HoPdGe (Pmmn, No. 59) by r²SCAN → ρλ product along the least favorable axis 40.7 ×10⁻¹⁶ Ω m²
BaAuAl6 (P4/mmm) by r²SCAN → ρλ product along the least favorable axis 32.7 ×10⁻¹⁶ Ω m²
Y2Ru3Si (R-3m, No. 166) by r²SCAN → ρλ product along the least favorable axis 25.1 ×10⁻¹⁶ Ω m²
Ni3Zn5 (Cmmm, No. 65) by r²SCAN → ρλ product along the least favorable axis 13.1 ×10⁻¹⁶ Ω m²
Au2Be (I4/mmm, No. 139) by r²SCAN → ρλ product along the least favorable axis 8.91 ×10⁻¹⁶ Ω m²
Zr2TeSe (P4mm) by r²SCAN → ρλ product along the least favorable axis 164 ×10⁻¹⁶ Ω m²
CaMnAl4 (Pmma, No. 51) by r²SCAN → ρλ product along the least favorable axis 24.3 ×10⁻¹⁶ Ω m², current spin polarization 17 %
MgInGa14 (Amm2, No. 38) by r²SCAN → ρλ product along the least favorable axis 12.7 ×10⁻¹⁶ Ω m²
SrCa2Pt9 (R-3m, No. 166) by r²SCAN → ρλ product along the least favorable axis 39.7 ×10⁻¹⁶ Ω m²
Ti2V4Ga3C3 (C2/c, No. 15) by r²SCAN → ρλ product along the least favorable axis 40.0 ×10⁻¹⁶ Ω m²
SrLa2GaN (P4/mmm) by r²SCAN+rVV10 → ρλ product along the least favorable axis 31.1 ×10⁻¹⁶ Ω m²
Mg2Cu2Zn (Immm, No. 71) by r²SCAN → ρλ product along the least favorable axis 13.9 ×10⁻¹⁶ Ω m²
Sr5Pd3 (I4/mcm, No. 140) by r²SCAN → ρλ product along the least favorable axis 56.1 ×10⁻¹⁶ Ω m²
Sr2SnBi4 (P-4m2, No. 115) by r²SCAN+rVV10 → ρλ product along the least favorable axis 139 ×10⁻¹⁶ Ω m²
ZrNi9Zn2 (P4/mmm) by r²SCAN → ρλ product along the least favorable axis 34.3 ×10⁻¹⁶ Ω m², current spin polarization 9 %
La3Au2Al7 (R-3m) by r²SCAN → ρλ product along the least favorable axis 29.8 ×10⁻¹⁶ Ω m²